Within SevenNet-0 (machine-learned potential), tetragonal TiIr (under uniaxial strain of +0.8% in the [110] direction) is found to have a strain energy per atom of 0.347 meV/atom and a σ<sub>uniaxial</sub> (tensile > 0) of 0.887 GPa.
Pb<sub>2</sub>RuTaO<sub>6</sub> (#123) (+2% equibiaxial strain in (110), other strain components zero) was studied in PET-OMat-S (machine-learned potential), where its strain energy per atom equals 11.44 meV/atom and its mean biaxial stress (tension positive) equals 6.621 GPa.
In2RbKAs2O (No. 8) (+1.5% shear strain between [010] and [100]) was studied in r²SCAN+rVV10, where its strain energy per atom equals 0.389 meV/atom and its τ<sub>shear</sub> equals 0.318 GPa.
Within DFT-PBEsol, Sc<sub>3</sub>RuIr<sub>2</sub>Al<sub>3</sub> (#189) (under uniaxial strain of -1.2% in the [0001] direction) is found to have a strain energy per atom of 0.841 meV/atom and a σ<sub>uniaxial</sub> (tensile > 0) of -1.417 GPa.